DFT results

Ag₃Cu₂Pd₄ in C2/m by r2SCAN → volume of the unit cell (Z = 2) 269.3 Å³
L10 CoNi in P4/mmm by PBEsol → cell volume 20.75 Å³, number of atoms in the cell 2, volume per atom 10.37 Å³
BaCsI₃ in Pnma by MACE-MPA-0+D3(BJ) (machine-learned potential) → conventional cell volume 966.3 Å³, number of formula units Z 4, volume per atom 48.32 Å³
Ga₄Ti₃HfSb₄ in I4mm by PBEsol → conventional cell volume (24 atoms) 460.7 Å³
BeKSiH₅ in C2/m by r2SCAN → unit cell volume (Z = 4) 482.9 Å³, volume per atom 15.09 Å³
NiCo₃Si₈ in C2/m by r2SCAN+rVV10 → unit cell volume 300.3 Å³, number of atoms in the cell 24, volume per atom 12.51 Å³
Ti2Cd3Al in Cmcm by r2SCAN → unit-cell volume 454.8 Å³, number of formula units Z 4
AuBe5-type ZrNi5 in F-43m by HSE06 → unit cell volume (Z = 4) 298.8 Å³, volume per atom 12.45 Å³
NbTiSiGe in Pmmm by PET-OMAD-S (machine-learned potential) → cell volume V 61.92 Å³, number of formula units Z 1
AlGaIn₂Se₃S₃ in P1 by PBE → volume of the unit cell 222.6 Å³, number of atoms in the cell 10
Co₁₆Mn₆Ge₇ in Fm3̄m by PBE → volume of the conventional unit cell (116 atoms) 1462 Å³, volume per atom 12.60 Å³
Hg₄Cd₂Se₃S₃ in P1 by Stillinger-Weber (force field) → unit cell volume 317.4 Å³, number of atoms in the cell 12, volume per atom 26.45 Å³